Simulation summary

compound  symmetry  theory  result
BaSrMgSbP  Cmc21  r2SCAN and r2SCAN+rVV10  largest component of the Pockels tensor 4.51 pm/V; max. electro-optic FOM (n³r) 105 pm/V; maximum electro-optic figure of merit n³r/ε (ε along the field) 6.87 pm/V
BaP2O6  P212121  r2SCAN meta-GGA  largest component of the Pockels tensor 0.13 pm/V; max. electro-optic FOM (n³r) 0.57 pm/V; maximum electro-optic figure of merit n³r/ε (ε along the field) 0.09 pm/V
NbSe4Tl3  I-43m  r2SCAN and r2SCAN+rVV10  largest component of the Pockels tensor 1.40 pm/V; max. electro-optic FOM (n³r) 29.7 pm/V; maximum electro-optic figure of merit n³r/ε (ε along the field) 1.60 pm/V; optical refractive index 2.769
As2O9Te2  Cc  r2SCAN meta-GGA  largest component of the Pockels tensor 5.33 pm/V; max. electro-optic FOM (n³r) 39.4 pm/V; maximum electro-optic figure of merit n³r/ε (ε along the field) 2.51 pm/V